Simulation summary

La2Cu2Sn (Immm) | PET-OMat-S (machine-learned potential) | unit cell volume: 238.6 Å³ | number of atoms in the cell: 10 | volume per atom: 23.86 Å³
Ta₃Mn (P4/mmm) | HSE06 | unit cell volume (Z = 1): 65.01 Å³
orthorhombic InS | PBE (remark: doubtful: it relaxed to a cell whose proportions differ from the given one's by over 8%) | conventional cell volume (Z = 4): 205.7 Å³
MgCoRuSb (F4̄3m) | r2SCAN | cell volume V (16 atoms): 236.5 Å³